Computed values

formula & space group & case & functional & result \\
\hline
BaSrPdAg & Amm2 & +2% biaxial strain in the (001) plane & MS1 & average DOS within approximately ±0.2 eV of the Fermi level 0.528 states/eV per atom; ⟨v$_F$⟩ 4.692 10⁵ m/s; strain energy E$_s$ 3.546 meV atom⁻¹; average in-plane stress (tensile positive) 0.859 GPa \\
TaVAl & Imma & - & DFT-PBEsol & average DOS within approximately ±0.2 eV of the Fermi level 0.818 states/eV per atom; polycrystalline shear modulus in the Voigt-Reuss-Hill approximation 103.2 GPa; VRH-averaged elastic modulus E 260.8 GPa; intraband plasma frequency ω$_p$ (isotropic average) 3.838 eV; direction-averaged resistivity scaling figure of merit (ρ$_{0λ}$) 11.56 10⁻¹⁶ Ω m²; Voigt-Reuss-Hill Poisson ratio ν$_{VRH}$ 0.264 \\
Cr$_2$Pd$_3$Pt$_5$ & Pm & spins alternating (001) planes & DFT-PBEsol & average DOS within approximately ±0.2 eV of the Fermi level 1.224 states/eV per atom; max. atomic spin moment m$_s$ 2.507 Bohr magnetons; total energy with respect to the ferromagnetically initialized calculation -153.8 meV per Cr atom \\
SnGe$_4$C & P3m1 & - & WC & average DOS within approximately ±0.2 eV of the Fermi level 0.166 states/eV per atom \\